DFT results

## Ge₃Se₂O₄ (space group P1, triclinic)
r²SCAN results
unit cell volume: 160.5 Å³
number of formula units Z: 1